First-principles data

Rb2LaNb2O7Cl (space group P4/mmm, #123); r2SCAN meta-GGA; shear modulus 31.4 GPa; Young's modulus 80.4 GPa; Poisson ratio 0.28; density 4.69 g/cm³; hydrostatic bulk modulus 57.5 GPa; universal anisotropy index 3.8
ZrV2Pd9 (space group R-3m, #166); r2SCAN meta-GGA; mean Bader charge (Zr) 1.81 e; mean Bader charge (V) 1.25 e; mean Bader charge (Pd) -0.48 e
Rb2MnGeTe4 (space group I-42m, #121); r2SCAN+rVV10 shifted to the HSE06 gap; refractive index at long wavelengths 2.56; electronic permittivity 6.57; refractive index at 589 nm 3.10; birefringence at long wavelengths 0.305; birefringence at 589 nm 0.644; onset of direct absorption at 1 per μm 1.80 eV
Hf2Pt2InSb (space group I-42d, #122), (001) surface, half a plane of Pt termination above Hf2InSb, from the bulk band edges; HSE06 hybrid DFT; surface electron affinity 3.55 eV
ScAl3C3(0001) (P6_3/mmc)/magnesium aluminate (111) (Fd-3m) heterojunction; r2SCAN+rVV10 with HSE06 band edges; valence offset (film less substrate) 5.11 eV; conduction offset (film less substrate) -1.43 eV
Sr3Se2S (space group Immm), holes; r2SCAN with spin–orbit coupling; highest power factor over relaxation time (with a coefficient of at least 100 microvolt per K, 600 K) 19 ×10¹⁰ W/(m K² s)
ZnO (space group P63mc); r2SCAN meta-GGA; volume 11.8 Å³/atom
YCu2Sn (space group P6_3/mmc, #194); r2SCAN meta-GGA; bulk modulus 94 GPa
ScZrPtPd, (110) film, about 9 Å thick, with Ni for the outermost Pd; N12; work function 3.20 eV
C8H8Br2CoN2S2 (space group C2/c, #15); r2SCAN+rVV10; distance to the next valence band of its spin 0.30 eV
Y2Ni4Ge3Si (space group P-4m2, #115); DFT (PBEsol); density of states within about 0.4 eV of the Fermi level 0.529 states/eV per atom
MoNi14Al (space group P4/mmm, #123); r2SCAN meta-GGA; nearest neighbours (Ni–Ni) 2.46 Å; nearest neighbours (Mo–Ni) 2.49 Å; nearest neighbours (Ni–Al) 2.49 Å
LaV3SiBi (space group Amm2, #38); r2SCAN meta-GGA (remark: the magnetic order is undecided); net magnetic moment 0.08 μB/atom
Li3Sb2(PO4)3 (space group P2_1/c, #14); r2SCAN meta-GGA; energy above hull 50 meV/atom; cohesive energy 4.90 eV/atom; density 3.54 g/cm³; formation energy with spin-orbit coupling -2.196 eV/atom
CsSmO2 (space group P63/mmc); r2SCAN meta-GGA; bulk modulus 81 GPa
dhcp Al (space group P6_3/mmc, #194), neutral single vacancy (site 1 of 2), 36-atom simulation cell; r2SCAN+D3(BJ); density of states within about 0.4 eV of the Fermi level 0.355 states/eV per atom
V5SSe3 (space group I4/m), random alloy; r2SCAN meta-GGA (remark: The cell didn't keep the structure that is given, since the atoms of one kind of site moved 0.16 Å together, so its values are those of a distorted form); mean sizes of spin moments in atomic spheres (V) 1.87 μB
ZrRhPt6 (space group P4/mmm); r2SCAN meta-GGA; net magnetic moment 0.24 μB/atom
GeSi2As3 (space group C2/m, #12), electrons; HSE06 with spin–orbit coupling; highest power factor over relaxation time (300 K) 9.3 ×10¹⁰ W/(m K² s); highest power factor over relaxation time (600 K) 25 ×10¹⁰ W/(m K² s); highest power factor over relaxation time (900 K) 49 ×10¹⁰ W/(m K² s)
LaSbS (space group P4/nmm, #129); r2SCAN+rVV10; unscreened plasma energy of free electrons 4.79 eV; least unscreened plasma energy over polarisations 0.33 eV; sunlight absorbed by an opaque piece 50 %; mean interband ε2 from 800 to 2500 nm 6.1
Zr2FeIn (space group P4/mmm, #123), (110) surface, d_slab = 6.7 Å; DFT-LDA (remark: doubtful); largest spin moment on one atom 0.002 μB
CePtAl (space group Pnma); r2SCAN meta-GGA; electrons per atom (filled shells, Ce 5d) 2.2; band centre from the Fermi level (filled shells, Ce 5d) -2.75 eV; electrons per atom (filled shells, Ce 4f) 1.2; band centre from the Fermi level (filled shells, Ce 4f) -0.32 eV; electrons per atom (filled shells, Pt 5d) 8.9; band centre from the Fermi level (filled shells, Pt 5d) -3.87 eV
Ca2Cu4Zn3Al (space group P-4m2); r2SCAN meta-GGA; density 5.34 g/cm³
AlTa3O9 (space group P-6c2, #188); an optimally tuned hybrid (PBE-based); tuned share of exact exchange at short range 28.5 %; spread of the Wannier function that it's tuned on 1.01 Å²